Calculated properties

crystal  symmetry  system  functional  bulk modulus K [GPa]
Mo5Hf  Cmmm  lattice fixed to that of TiMo5  GGA-PBEsol  292
C6H4N2S3  Cc  -  r2SCAN+rVV10  13
Al6Ir5Fe  Cmmm  -  r2SCAN meta-GGA  244
Hf4FeCu3  Pmmm  -  r2SCAN meta-GGA  137
Al2Co4TiSc  P4/mmm  -  r2SCAN meta-GGA  146
CoCu8Ba15O24  P1  -  r2SCAN+U  84
GaV4C2As  P-6m2  -  GGA-PBEsol  201
BaAs2F12  P1  -  r2SCAN+rVV10  20